DFT results

crystal; symmetry; system; theory; remark; result
Mg2Pb2SnS5; R3m; -; MACE-MPA-0 (machine-learned potential); -; average volume per atom 23 A^3/atom
Pnma SrNbO3 (010)/Fm-3m MgO (100); -; -; r²SCAN+rVV10 with HSE06 band edges; this method failed a lab check: a barrier's change between two metals on one substrate; "n-type barrier height 2.59 eV; p-type barrier height 4.10 eV"
indium orthotantalate; Cmmm; -; HLE17; -; calculated minimum vertical band gap 2.660 eV
ZnTlAsSe; R3m; -; PBEsol; without LO-TO splitting; highest-frequency Γ mode without LO–TO splitting 219 cm-1
GaTeS (S content 63.6%); P6_3/mmc; chemically disordered alloy; HSE06; -; "calculated SOC-corrected band gap 1.96 eV; calculated minimum vertical gap between the valence and conduction bands 2.04 eV; calculated bandgap bowing coefficient b -0.84 eV"
Hf2Zr2CoRuSi4; Cm; -; PBEsol; -; "DOS within ~0.4 eV of EF 0.568 states/eV per atom; enthalpy of mixing ΔH_mix from the C2/m end members HfZrCoSi2 and HfZrRuSi2 9.485 meV atom⁻¹"
Y4InTe2; Cmcm; -; r²SCAN+rVV10; -; N(EF) with SOC 0.61 per eV per atom
Cu2ZnSiTe2Se2; C2; -; r2SCAN; -; "largest electro-optic tensor element rij 6.52 pm/V; largest EO figure of merit n³r 199 pm/V; maximum electro-optic figure of merit n³r/ε (ε along the field) 16.8 pm/V"
zinc gallium oxide; Imma; 300 K; r2SCAN; -; "cubic anharmonic force as a percentage of the harmonic force at classical thermal displacements 16; 100 × τ_4ph⁻¹/τ_total⁻¹ for heat-carrying modes 6; Wigner coherence term as a percentage of total κL 2"
YBiV2O8; I-4m2; -; r2SCAN; -; "shear modulus μ 44.8 GPa; elastic modulus 121 GPa; Poisson's ratio (μ) 0.35; theoretical density 5.29 g cm⁻³; incompressibility K 128 GPa; universal elastic anisotropy (AU) 3.1"
Cu2CdSiSe2S2; Fmm2; 300 K; r2SCAN; -; "κ_lat 3.4 W m-1 K-1; lattice thermal conductivity without isotope scattering 3.4 W m-1 K-1; lattice thermal conductivity including grain-boundary scattering (100 nm grains) 1.7 W m-1 K-1; lattice thermal diffusivity 1.8 mm²/s; constant-volume volumetric heat capacity ρc_v 1.83 MJ/(m³ K); heat-capacity-weighted anharmonic linewidth (% of frequency) 2.9"
Mg7Zr; P-6m2; -; r2SCAN; -; calculated bandgap energy 0.0 eV